Calculated properties

1. BST 50/50 (BaSrTi₂O₆) (R3m, no. 160): DFT-r2SCAN conventional cell volume (hexagonal axes, 30 atoms) 374.7 Å³
2. PtO(SO₄) (P-1, no. 2): r2SCAN+rVV10 conventional cell volume 154.1 Å³, number of formula units Z 2
3. CsAgFeCrV₂O₉ (P2₁/m, no. 11): DFT-r2SCAN conventional cell volume (30 atoms) 467.7 Å³
4. barium boride (BaB₆) (Pm-3m, no. 221): r2SCANh conventional cell volume 77.56 Å³, number of atoms in the cell 7
5. HfV₂In₄ (I4/mmm, no. 139): DFT-r2SCAN conventional cell volume 269.3 Å³, number of atoms in the cell 14
6. nickel(II) selenate (NiSeO₄) (Cmcm, no. 63): DFT-r2SCAN conventional cell volume 277.9 Å³, number of atoms in the cell 24
7. AgH4MoNS4 (I-4): HSE06+D3 conventional cell volume 365.1 Å³, number of formula units Z 2
8. L21 FeCo₂Ge: DFT-PBEsol conventional cell volume (16 atoms) 180.2 Å³
9. Mg₂Hg₃S₄Se (R3m, no. 160): SevenNet-0 (machine-learned potential) conventional cell volume (hexagonal axes, 30 atoms) 787.2 Å³
10. CsBiN (C2/m, no. 12): DFT-r2SCAN conventional cell volume 455.3 Å³, number of atoms in the cell 12
11. Pb2SnMg2Se5 (I4mm): DFT-PBEsol conventional cell volume (20 atoms) 506.0 Å³
12. bismuth antimonide (BiSb) (P6₃/mmc, no. 194): DFT-PBEsol conventional cell volume 126.0 Å³, number of formula units Z 2, volume per atom 31.50 Å³
13. Fe4Co2PtNi (Amm2): PET-OMat-S (machine-learned potential) conventional cell volume 193.4 Å³, number of atoms in the cell 16
14. HfZrC₂ (P4/mmm, no. 123): DFT (LDA) conventional cell volume 48.82 Å³, number of formula units Z 1
15. CaV3O5 (P21/m): r2SCAN+U conventional cell volume 189.9 Å³, number of formula units Z 2
16. Pb₂ZrRuO₆ (P4/mmm, no. 123): DFT-r2SCAN conventional cell volume (10 atoms) 134.6 Å³
17. stibnite diantimony trisulfide (Pnma, no. 62): rev-vdW-DF2 conventional cell volume 484.7 Å³, number of formula units Z 4, volume per atom 24.23 Å³
18. CeRuAsO (P4/nmm): MACE-MPA-0 (machine-learned potential) conventional cell volume 134.5 Å³, number of formula units Z 2
19. Ba₉Ge₄O (I4/m, no. 87): DFT-r2SCAN conventional cell volume (28 atoms) 1018 Å³
20. Ca₄Cd₄SiGe₃ (I4mm, no. 107): DFT-HSE06 conventional cell volume 573.2 Å³, number of formula units Z 2
21. Al₄NPAs₂ (P-42m, no. 111): PET-MAD-S 1.6 (machine-learned potential) conventional cell volume (8 atoms) 147.4 Å³
22. InGa₅BAs₇ (R3m, no. 160): DFT-r2SCAN conventional cell volume (hexagonal axes) 936.5 Å³, number of formula units Z 3, volume per atom 22.30 Å³
23. MnFe3Ge2 (P21/m): DFT-r2SCAN conventional cell volume 153.1 Å³, number of formula units Z 2
24. La₇YHf₆ (Amm2, no. 38): MS0 conventional cell volume 802.2 Å³, number of formula units Z 2, volume per atom 28.65 Å³
25. Zr₂PbO₃ (P-6m2, no. 187): MACE-MPA-0 (machine-learned potential) (remark: doubtful: it relaxed to a cell whose proportions differ from the given one's by over 8%) conventional cell volume (6 atoms) 103.2 Å³
26. Ti₄CuHg₃ (I4/mmm, no. 139): DFT-PBEsol conventional cell volume (Z = 2) 270.6 Å³
27. Pb3Te4 (C2/m): DFT-PBEsol conventional cell volume 479.5 Å³, number of atoms in the cell 14
28. Al₄P₃Sb (Amm2, no. 38): GFN1-xTB (tight binding) conventional cell volume 353.2 Å³, number of atoms in the cell 16
29. dolomite-type MgCd(CO₃)₂: DFT-r2SCAN conventional cell volume (hexagonal axes) 309.0 Å³, number of formula units Z 3
30. CdZn5Se6 (P3m1): DFT-PBE conventional cell volume 294.5 Å³, number of atoms in the cell 12, volume per atom 24.54 Å³
31. Mo₂Ru₂CN (Pm, no. 6): PET-OMat-S (machine-learned potential) conventional cell volume (Z = 1) 69.68 Å³, volume per atom 11.61 Å³
32. EuPdO₂ (P4/mmm, no. 123): DFT-r2SCAN conventional cell volume (Z = 1) 54.64 Å³